DFT results

formula & space group & functional & remark & excess enthalpy over a mechanical mixture of C2/m Pb3SSe2 and C2/m Pb3STe2 [meV atom⁻¹] \\
\hline
monoclinic Pb6S2SeTe3 & C2 & GGA-PBEsol & doubtful: the cell and its end members may not have kept one structure & 5.704 \\